DFT results

When HfZr3CN3 (Amm2) is calculated with PBE+SOC, the density of states within about 0.4 eV of the Fermi level is 0.288 states/eV per atom.

When NbVC (No. 156) is calculated with DFT (PBEsol), the density of states within about 0.4 eV of the Fermi level is 0.647 states/eV per atom.

We ran AM05 on Rb (Im-3m) and found that its density of states within about 0.4 eV of the Fermi level is 0.905 states/eV per atom.

We ran r2SCAN meta-GGA on LiAg (No. 123) ((1,1) superlattice) and found that its density of states within about 0.4 eV of the Fermi level is 0.275 states/eV per atom, its Drude plasma energy (mean over directions) is 7.777 eV, its Drude plasma energy (in the basal plane) is 7.855 eV, its Drude plasma energy (along c) is 7.620 eV, its resistivity times mean free path, ρλ (mean over directions) is 9.632 10⁻¹⁶ Ω m² and its resistivity times mean free path, ρλ (in the basal plane) is 9.499 10⁻¹⁶ Ω m².

When rock-salt yttrium monoarsenide (No. 225) is calculated with DFT-LDA (remark: doubtful), the density of states within about 0.4 eV of the Fermi level is 0.110 states/eV per atom.

We ran DFT-LDA on Cd<sub>3</sub>Pb (No. 221) (remark: doubtful) and found that its density of states within about 0.4 eV of the Fermi level is 0.408 states/eV per atom.

When scandium monosulphide (No. 166) (ε<sub>biaxial</sub> = +3%, strain plane (111)) is calculated with DFT (PBE), the density of states within about 0.4 eV of the Fermi level is 0.579 states/eV per atom.

We ran DFT (PBEsol) on Ta<sub>3</sub>Mo (No. 225) and found that its density of states within about 0.4 eV of the Fermi level is 1.021 states/eV per atom, its shear modulus (Hill average) is 69.63 GPa, its Young's modulus (Hill average) is 189.4 GPa, its highest zone-centre vibration of the computed cell is 202.8 cm⁻¹, its energy of mixing from Mo and Ta in the Im-3m structure is -68.61 meV/atom and its Poisson's ratio (Hill average) is 0.360.

We ran DFT (PBEsol) on PdNiSiGe (No. 4) ((2,2) superlattice) and found that its density of states within about 0.4 eV of the Fermi level is 0.312 states/eV per atom.

When La<sub>3</sub>LuS<sub>4</sub> (No. 221) is calculated with DFT (PBE), the density of states within about 0.4 eV of the Fermi level is 0.479 states/eV per atom and the energy of mixing from LaS and LuS in the Fm-3m structure is 72.79 meV/atom.

When zirconium(IV) carbide (No. 194) is calculated with DFT (PBEsol), the density of states within about 0.4 eV of the Fermi level is 0.167 states/eV per atom.

We ran DFT (PBE) on a P atom occupying a C lattice site (site 1 of 4) in GeSi<sub>4</sub>C<sub>4</sub>Sn (No. 156) (1 in every 12 substituted) and found that its density of states within about 0.4 eV of the Fermi level is 0.173 states/eV per atom.

We ran DFT (PBEsol) on Ga<sub>4</sub>Sb<sub>3</sub>P (No. 215) and found that its density of states within about 0.4 eV of the Fermi level is 0.040 states/eV per atom, its shear modulus (Hill average) is 34.12 GPa, its Young's modulus (Hill average) is 85.48 GPa, its highest zone-centre vibration of the computed cell is 306.5 cm⁻¹, its energy of mixing from GaSb and GaP in the F-43m structure is 48.28 meV/atom and its Poisson's ratio (Hill average) is 0.253.

We ran DFT (PBEsol) on La6AlInN2 (Fm-3m) and found that its density of states within about 0.4 eV of the Fermi level is 0.580 states/eV per atom, its shear modulus (Hill average) is 45.43 GPa, its Young's modulus (Hill average) is 112.5 GPa, its highest zone-centre vibration of the computed cell is 350.2 cm⁻¹, its energy of mixing from La3InN and La3AlN in the Pm-3m structure is 0.584 meV/atom and its Poisson's ratio (Hill average) is 0.239.

When Co<sub>3</sub>OsAl<sub>4</sub> (No. 229) is calculated with DFT (PBEsol), the density of states within about 0.4 eV of the Fermi level is 0.440 states/eV per atom, the shear modulus (Hill average) is 132.7 GPa, the Young's modulus (Hill average) is 328.3 GPa, the highest zone-centre vibration of the computed cell is 430.8 cm⁻¹, the energy of mixing from OsAl and CoAl in the Pm-3m structure is 1.933 meV/atom and the Poisson's ratio (Hill average) is 0.237.

We ran r²SCAN+rVV10 on WCrGe<sub>2</sub>Si<sub>2</sub> (No. 38) and found that its density of states within about 0.4 eV of the Fermi level is 0.168 states/eV per atom.

We ran PBE+D3(BJ) on a Ta atom occupying a Nb lattice site in NbWSe<sub>3</sub>Te (No. 156) (1 in every 4 substituted) (remark: doubtful: the average over energy may be far from the value at the Fermi level itself, and can even change the other way) and found that its density of states within about 0.4 eV of the Fermi level is 0.462 states/eV per atom.

We ran DFT-LDA on La4P3Te (Pm-3m) and found that its density of states within about 0.4 eV of the Fermi level is 0.252 states/eV per atom and its energy of mixing from LaTe and LaP in the Fm-3m structure is 28.69 meV/atom.

We ran LDA (VWN) on an Y atom occupying a La lattice site in LaAu (No. 63) (25% Y-doped, under -0.5% (001) epitaxial strain) and found that its density of states within about 0.4 eV of the Fermi level is 0.818 states/eV per atom.

We ran DFT (PBEsol) on purple plague (AuAl2) (Fm-3m) and found that its density of states within about 0.4 eV of the Fermi level is 0.298 states/eV per atom, its Drude plasma energy (mean over directions) is 7.606 eV and its resistivity times mean free path, ρλ (mean over directions) is 10.15 10⁻¹⁶ Ω m².

We ran DFT-LDA on Ti<sub>8</sub>Al<sub>4</sub>CN<sub>3</sub> (No. 10) (biaxial ε<sub>∥</sub> = +3%, (001) plane) (remark: doubtful: the average over energy may be far from the value at the Fermi level itself, and can even change the other way) and found that its density of states within about 0.4 eV of the Fermi level is 0.461 states/eV per atom.

We ran DFT (PBE) on Si<sub>8</sub>C<sub>7</sub>Ge (No. 6) (biaxial ε<sub>∥</sub> = +1%, (001) plane) and found that its density of states within about 0.4 eV of the Fermi level is 0.082 states/eV per atom, its energy relative to the unstrained cell is 2.718 meV/atom and its mean in-plane stress, positive in tension is 4.238 GPa.

We ran DFT (PBE) on Pb4C2SnGe (P3m1) (2 + 2 superlattice) and found that its density of states within about 0.4 eV of the Fermi level is 0.446 states/eV per atom.

We ran vdW-DF-cx on SnCdO<sub>2</sub> (No. 99) (pressure: 1 GPa) (remark: doubtful: the average over energy may be far from the value at the Fermi level itself, and can even change the other way) and found that its density of states within about 0.4 eV of the Fermi level is 0.304 states/eV per atom.

When La<sub>3</sub>Cd<sub>2</sub>Hg (No. 164) is calculated with DFT (PBEsol), the density of states within about 0.4 eV of the Fermi level is 1.082 states/eV per atom and the energy of mixing from LaCd and LaHg in the Pm-3m structure is 1.506 meV/atom.

When theta-tantalum(III) nitride is calculated with revPBE, the density of states within about 0.4 eV of the Fermi level is 0.052 states/eV per atom.

We ran r2SCAN meta-GGA on NbVN2 (Pmm2) and found that its density of states within about 0.4 eV of the Fermi level is 0.145 states/eV per atom.

We ran r2SCAN meta-GGA on SnPbCSi (No. 6) ((4,4) superlattice) and found that its density of states within about 0.4 eV of the Fermi level is 0.164 states/eV per atom.

We ran DFT (PBEsol) on a La atom occupying a Th lattice site in ThCu<sub>2</sub>Si<sub>2</sub> (No. 139) (1 in every 5 substituted) and found that its density of states within about 0.4 eV of the Fermi level is 0.278 states/eV per atom.

We ran DFT (PBEsol) on CdAl<sub>7</sub> (No. 10) and found that its density of states within about 0.4 eV of the Fermi level is 0.412 states/eV per atom.

When YScB4 (Pmmm) is calculated with DFT (PBEsol), the density of states within about 0.4 eV of the Fermi level is 0.321 states/eV per atom, the shear modulus (Hill average) is 173.9 GPa, the Young's modulus (Hill average) is 396.7 GPa, the highest zone-centre vibration of the computed cell is 773.6 cm⁻¹, the energy of mixing from YB2 and ScB2 in the P6/mmm structure is 27.55 meV/atom and the Poisson's ratio (Hill average) is 0.141.

When AlB2-type yttrium diboride is calculated with DFT (PBEsol), the density of states within about 0.4 eV of the Fermi level is 0.344 states/eV per atom, the shear modulus (Hill average) is 160.3 GPa, the Young's modulus (Hill average) is 367.2 GPa, the elastic constant C11 is 381.2 GPa, the elastic constant C12 is 47.50 GPa and the elastic constant C13 is 87.16 GPa.